r2SCAN+rVV10 predicts that Al4As2Se3 (Fdd2) has a volume of 23.9 Å³/atom.
r2SCAN with HSE06 band edges predicts that a substitutional Mg impurity at the Cu site in Al2Cu2Se3S (C2) has a transition level above valence band (+1/-1) of 2.32 eV and a transition level below conduction band (+1/-1) of 0.14 eV.
r2SCAN predicts that HfCaO3 (Imma) has a volume of 12.9 Å³/atom.
HSE06+SOC gives electrons in the conduction band of Sn2OF2 (C2/m) a highest power factor over relaxation time (with a coefficient of at least 100 microvolt per K, 300 K) of 6.9 ×10¹⁰ W/(m K² s).
HSE06 gives BeHg3S4 (I-42m) (+0.5% biaxial strain in the (001) plane) (remark: without LO-TO splitting) a top optical phonon of 489 cm-1.
r2SCAN gives ZnFeRuY2 (Imm2) an energy of formation of -0.23 eV/atom.
r2SCAN predicts that the (21-31) AlLu3O6 surface (R-3) has a surface energy of 1.46 J/m2.
r2SCAN+rVV10 predicts that Ba3Ge2Sb2 (Immm) has an energy of formation of -0.85 eV/atom.
r2SCAN predicts that Yb4Cu2Sn5 (Pmmn) has an electrons per atom (filled shells, Sn 5s) of 1.3, a band centre from the Fermi level (filled shells, Sn 5s) of -7.37 eV, an electrons per atom (filled shells, Sn 5p) of 2.9 and a band centre from the Fermi level (filled shells, Sn 5p) of -2.47 eV.
PBEsol gives Zn3Be3Se5Te (P3m1) an elastic Debye temperature of 313.7 K.
HSE06 predicts that a substitutional N impurity at the Se site in Pd3Ta2Se8 (Pbam) (on the 4g position, fractional coordinates 0.03, 0.84, 0) has a transition level above valence band (+1/-1) of 0.46 eV and a transition level below conduction band (+1/-1) of 0.77 eV.
PET-OMat-S (machine-learned potential) gives ZnMgO2 (R3m) (under an applied pressure of 2 GPa) a volume of 12.1 Å³/atom.